Compound; Space group; System; Functional; Remark; Result
CrMn2Co; P4/mmm; -; DFT (r2SCAN); -; "mean Bader charge (Cr) 0.22 e; mean Bader charge (Mn) 0.16 e; mean Bader charge (Co) -0.53 e"
TaMoTeF15; P-3; -; hybrid DFT (HSE06); -; theoretical band gap 4.24 eV
In2Ti2O7 (indium titanium oxide); No. 12; biaxially strained by -3% in the (001) plane; CAM-B3LYP+SOC; -; theoretical band gap 8.00 eV
a-Co–Ti–B (61 at.% Co, 19 at.% Ti and 20 at.% B); -; -; DFT (r2SCAN); "a learned potential made the glass; this method failed its lab check"; vibrational thermal conductivity at 300 K 0.85 W/(m K)
C18H11ClN2S; No. 2; -; r2SCAN+rVV10; -; "electron mass (at 22° from the normal to the bc plane) 3.6 m_e; electron mass (at 19° from b) 14 m_e"
intermetallic Mg4Ga2Bi; No. 119; -; DFT (r2SCAN); -; "electrons per atom (filled shells, Ga 4s) 1.7; band centre from the Fermi level (filled shells, Ga 4s) -6.04 eV; electrons per atom (filled shells, Ga 4p) 3.1; band centre from the Fermi level (filled shells, Ga 4p) -2.72 eV; electrons per atom (filled shells, Bi 6s) 1.9; band centre from the Fermi level (filled shells, Bi 6s) -11.31 eV"
Ag2FeF5 (silver iron fluoride); No. 71; -; r2SCAN+U; -; "field gradient Vzz (Ag) 7.99 ×10²¹ V/m²; field gradient's asymmetry (Ag) 0.32; field gradient Vzz (Fe) 3.93 ×10²¹ V/m²; field gradient's asymmetry (Fe) 0.06"
cubic Y2O3; Ia-3; Zr on Y's site, site 8a at 0 0 0; hybrid DFT (HSE06); further charges may be stable; emission width at 300 K (hole capture at charge 0) 0.68 eV
AgMg2InO4 (silver magnesium indium oxide); No. 121; -; DFT (PBEsol); -; volume 13.8 Å³/atom
GeO2(100) (P42/mnm) deposited on ScAlO3(001) (Pnma); -; -; r2SCAN+rVV10; -; "work of separation 3.11 J/m²; shortest distance across 1.79 Å; interface dipole 2.14 eV"
ordered Mg0.5Zn0.5Se; No. 160; vacancy on the Mg sublattice; r2SCAN+rVV10 with HSE06 band edges; -; "zero phonon line (electron capture at charge -1) 1.16 eV; relaxation energy (electron capture at charge -1) 0.45 eV; mean phonon energy (electron capture at charge -1) 26 meV; lower bound on the Huang Rhys factor (electron capture at charge -1) 17.6; classical barrier to nonradiative capture (electron capture at charge -1) 0.27 eV; emission peak if radiative (electron capture at charge -1) 0.70 eV"
LaScCu2O2Te2; No. 99; -; vdW-DF-cx; -; theoretical band gap 0.31 eV
intermetallic TaPt8Al2; No. 12; -; DFT (r2SCAN); -; resistivity times mean free path along worst axis 27.9 ×10⁻¹⁶ Ω m²
Ba6RhSe2Br3; C2/m; -; r2SCAN+rVV10; -; "plasma frequency 0.88 eV; rms Fermi velocity 1.26 ×10⁵ m/s; resistivity times mean free path 88.9 ×10⁻¹⁶ Ω m²; lowest plasma frequency 0.75 eV; highest plasma frequency 1.04 eV; resistivity times mean free path along best axis 67.6 ×10⁻¹⁶ Ω m²"
Tb2Cr2C3 (terbium chromium carbide); No. 12; -; DFT (r2SCAN); 4f moments left out; "log moment slope with log volume 4.91; hydrostatic bulk modulus 154 GPa"
Mn3Rh4Zn; Pmmm; -; DFT (r2SCAN); -; "log moment slope with log volume 0.46; hydrostatic bulk modulus 182 GPa"